Simulation summary

r2SCAN meta-GGA gives NaSrCmWO6 [F-43m] a mean electron effective mass of 9.50 m_e. r²SCAN+rVV10 predicts that AuSeO4 [P-1, no. 2] has a mean electron effective mass of 2.80 m_e.